Within r²SCAN, Sr3Al2Ge2 [Immm] is found to have a daylight through a 10 nm film of 28 %, a width of hyperbolic range of 0.36 eV and a mean interband ε2 from 800 to 2500 nm of 7.3.

C15H20N2O [Cc] was studied in r2SCAN+rVV10, where its hole mass (at 6° from [101]) equals 20 m_e and its hole mass (along b) equals 48 m_e.